DFT results

[r2SCAN+rVV10] Fe(100) contact to ML SnO (remark: the sheet didn't stay whole): work of adhesion W_adh for rigid separation = 1.696 J m⁻², sheet-to-surface distance = 2.334 Å, contact work function = 3.868 eV, vacuum-level shift ΔE_vac upon sheet adsorption = 0.468 eV
[DFT (r2SCAN)] Mg2SiO4 [Fd-3m], -3.6% biaxial strain in the (001) plane, other dimensions held: E_strained − E_unstrained = 38.68 meV atom⁻¹, mean in-plane normal stress in the tension-positive convention = -20.09 GPa
[MS1] trigonal GaAl5N4P2 [P3m1, trigonal] (remark: doubtful: it includes the strain energy of another functional's geometry): enthalpy of formation = -0.86 eV atom⁻¹
[r2SCAN+rVV10] orthorhombic RbPbPS4 [Pnma, orthorhombic]: second-order elastic constant C11 = 39.3 GPa, second-order elastic constant C12 = 12.4 GPa, second-order elastic constant C13 = 19.1 GPa, second-order elastic constant C22 = 53.9 GPa, second-order elastic constant C23 = 10.3 GPa, second-order elastic constant C33 = 25.2 GPa
[hybrid DFT (HSE06)] Ti2Pt2Au2InAl [P-4m2], on the lattice of Ti2Pt2Cu2InAl: density of states N(E) averaged over approximately EF ± 0.2 eV = 0.390 states/eV per atom
[DFT (r2SCAN)] Zr6RhPt [R-3]: electric field gradient Vzz at Zr = 15.1 ×10²¹ V/m², electric field gradient asymmetry η at the zirconium nucleus = 0.11, magnitude of e²qQ/h at the Zr site = 64.3 MHz, max. NQR freq. (Zr) = 19.3 MHz, electric field gradient Vzz at Rh = -2.00 ×10²¹ V/m², electric field gradient asymmetry η at the rhodium nucleus = 0.00
[DFT (r2SCAN)] tetragonal ErZnAsO [P4/nmm, tetragonal]: bulk modulus B = 87 GPa
[r2SCAN+rVV10] SiO2-B2O3-ZnO glass (22 mol% B2O3 and 12.2 mol% ZnO, balance SiO2) (remark: a learned potential made the glass; the cells have voids): constant-volume specific heat (harmonic approximation, 500 K) = 0.973 kJ/(kg K), constant-volume specific heat (harmonic approximation, 600 K) = 1.04 kJ/(kg K)
[DFT (r2SCAN)] trigonal BaCaAu2P2 [P-3m1, trigonal]: real permittivity ε′ at 633 nm = 12, imaginary relative permittivity (2nk) at 633 nm = 11
[r2SCAN+rVV10] AgIn3As2Se2 [P-4m2]: mean on-site force constant Φii of Ag = 50 N/m, mean on-site force constant Φii of In = 131 N/m, mean on-site force constant Φii of As = 157 N/m, mean on-site force constant Φii of Se = 114 N/m
[DFT (r2SCAN)] monoclinic Mg7Pd2Zn2 [C2/m, monoclinic]: second-order elastic constant C11 = 119 GPa, second-order elastic constant C12 = 45.6 GPa, second-order elastic constant C13 = 26.7 GPa, second-order elastic constant C22 = 101 GPa, second-order elastic constant C23 = 46.3 GPa, second-order elastic constant C33 = 126 GPa
[DFT (r2SCAN)] CaLaPd2 [Fm-3m]: average volume per atom = 23.2 Å³/atom
[hybrid DFT (HSE06)] orthorhombic Rb2CrCl3F [Immm, orthorhombic]: largest sphere-integrated Cr moment magnitude = 3.14 Bohr magnetons
[r2SCAN with HSE06 band edges] Al17O21N3 [P1], interstitial N (remark: further charges may be stable): trap level Et − Ev (0/-1) = 3.38 eV, trap depth Ec − Et (0/-1) = 2.48 eV, trap level Et − Ev (-1/-3) = 3.90 eV, trap depth Ec − Et (-1/-3) = 1.97 eV
[DFT (r2SCAN)] BaMnPoO6 [P312]: E(VB) − E(VB−1) in the spin channel of the valence-band maximum = 0.02 eV
[DFT (r2SCAN)] orthorhombic UFe2Al10 [Cmcm, orthorhombic]: maximum local spin magnetic moment μ_spin within a sphere = 2.36 Bohr magnetons